[HSE06+D3] helvite (Be3Mn4Si3O12S) (remark: D3 may have made this false): compression modulus = 128 GPa; vs expt.: bulk modulus 111 GPa (helvite, single crystal, single-crystal compression)
[r2SCAN with HSE06 band edges] La3AgSiS7 (space group P6_3, no. 173), F incorporated on the S sublattice, 6c site at fractional coordinates (0.12, 0.59, 0.77), growth optimized for forming this defect: ΔHf (EF = E_VBM + Eg/2) = 0.80 eV
[r2SCAN+rVV10 on a learned potential's paths] ordered In0.25Ga0.75Sb (space group P-43m, no. 215), Sb vacancy migration, ion charge: -3, path: the easiest (remark: The learned potential, which has no notion of charge, moved In far from its site beside the vacancy, and DFT started from that form. A charged vacancy may lie lower without that move, so the barrier may be far off): activation energy for migration = 1.75 eV
[r2SCAN+U] bismuth chromite (space group P-1, no. 2): elastic shear modulus = 44 GPa, Young's modulus (Y) = 113 GPa
[r2SCAN+rVV10] Ge3As2Se3 (space group P4/mmm, no. 123): theoretical density = 6.03 g/cm^3, formation energy ΔEcp relative to the most competing phases = 246 meV/atom, atomisation energy per atom = 3.27 eV atom⁻¹, density of states at the Fermi level = 0.38 per eV per atom
[r²SCAN] Ca4Ti3O10 (space group Pbca, no. 61): first moment of the normalized calcium partial phonon density of states = 209 1/cm, first moment of the normalized titanium partial phonon density of states = 305 1/cm, first moment of the normalized oxygen partial phonon density of states = 405 1/cm
[r²SCAN] LaRh2Ga2 (space group I4/mmm, no. 139): 450 nm reflectance = 49 %, 550 nm reflectance = 54 %, 633 nm reflectance = 54 %, 650 nm reflectance = 55 %
[r²SCAN] LiPdPt6 (space group Fm-3m, no. 225): interband contribution to ε2 at 0.5 eV = 145, interband contribution to ε2 at 0.75 eV = 71, interband contribution to ε2 at 1 eV = 51, interband contribution to ε2 at 1.25 eV = 39, interband contribution to ε2 at 1.5 eV = 30, interband contribution to ε2 at 2 eV = 20
[r²SCAN] NbPd15Sn4 (space group P4/mmm, no. 123): interband contribution to ε2 at 3 eV = 15, interband contribution to ε2 at 5 eV = 6.4
[SevenNet-0 (machine-learned potential)] Zr6CrAs2 (space group P-62m, no. 189), at 10 gigapascals: volume per atom = 18.7 A^3/atom
[r²SCAN] Ca3Ni2Zn2As4 (space group P-3m1, no. 164): free-carrier plasma frequency = 3.14 eV, √⟨v_F²⟩ = 4.64 ×10⁵ m/s, ρλ = 26.9 ×10⁻¹⁶ Ω m², minimum plasma energy ħω_p = 0.32 eV, max. plasma freq. = 3.84 eV, ρ × λ (best axis) = 18.0 ×10⁻¹⁶ Ω m²
[r2SCAN shifted to the HSE06 gap] Nb2Rh2InBi (space group I-42d, no. 122): theoretical energy difference ΔE (absorption onset minus band gap) = 0.31 eV, optical absorption edge at 10 μm⁻¹ (direct transitions only) = 1.78 eV, direct absorption coefficient at 589 nm = 35 per μm, ideal PCE at 0.5 μm absorber thickness (direct transitions only) = 25.1 %
[r2SCAN+U] Fe2Ge3O8 (space group C2/m, no. 12): average iron spin moment with its induced spin polarisation included = 4 Bohr magnetons
[r2SCAN+rVV10] RbAgPbCl4 (space group P2_1/m, no. 11): electric field gradient Vzz at Rb = -1.60 ×10²¹ V/m², EFG asymmetry parameter η at the Rb site = 0.10, Rb quadrupolar coupling magnitude = 5.17 MHz, highest NQR transition frequency for Rb = 2.59 MHz, electric field gradient Vzz at Ag = -10.2 ×10²¹ V/m², EFG asymmetry parameter η at the Ag site = 0.10
[DD-RSH-CAM] Pb5Ti5O14 (space group P1, no. 1), Cl incorporated on the O sublattice, position 1a, x/a = 0.42, y/b = 0.78, z/c = 0.89 (remark: further charges may be stable): (+1/0) CTL above the VBM = 0.54 eV, (+1/0) CTL below the CBM = 1.32 eV
[PET-OMAD-S (machine-learned potential)] Ga6AsBi5 (space group R3, no. 146) (remark: without LO-TO splitting): highest Γ-point phonon frequency = 215 1/cm